First-principles data

At the PBEsol level, PaS [#225] shows a net spin moment of 0.00 μB/atom.
At the r2SCAN+rVV10 level, Li2MgI4 [I-42m] shows a net spin moment of 0.00 μB/atom.